DFT results

| crystal | space group | method | result |
|---|---|---|---|
| MgSc$_4$Al$_5$ | P4/mmm | HSE06 | cell volume V 191.7 Å³; number of formula units Z 1 |
| NbV4Rh | F-43m | r2SCAN | cell volume V 341.4 Å³; number of formula units Z 4 |
| ZnSnO2 | P4mm | rev-vdW-DF2 | cell volume V 69.03 Å³; number of formula units Z 1 |
| LaYO3 | C2 | r2SCAN | cell volume V (80 atoms) 1330 Å³ |
| gallium(III) antimonide | - | TPSS | cell volume V (Z = 4) 235.4 Å³ |
| WRh2 | Cmcm | r2SCAN | cell volume V 171.9 Å³; number of formula units Z 4 |
| ordered CuGa$_{0.5}$Al$_{0.5}$S$_2$ | I-42m | PBEsol | cell volume V 290.2 Å³; number of atoms in the cell 16 |
| Pd$_2$AgZn | Fm-3m | HISS | cell volume V 243.9 Å³; number of atoms in the cell 16 |
| Cs2PdSe2 | Immm | HSEsol | cell volume V 311.6 Å³; number of atoms in the cell 10 |
| Zr2O | P-31m | r2SCAN | cell volume V (9 atoms) 143.0 Å³ |
| Er$_2$CdS$_4$ | Fd-3m | PBE+D3 | cell volume V (Z = 8) 1365 Å³; volume per atom 24.38 Å³ |
| RuSiTe | P2$_1$/c | r2SCAN+rVV10 | cell volume V 227.8 Å³; number of formula units Z 4 |